strained cells' levels (r²SCAN, without spin-orbit coupling) gives InGaAsP (space group R3m, rhombohedral) a hole deformation potential of 3.3 eV.
strained cells' levels (r²SCAN, without spin-orbit coupling) gives hexagonal antiperovskite Ba3BiN a hole deformation potential of 1.5 eV.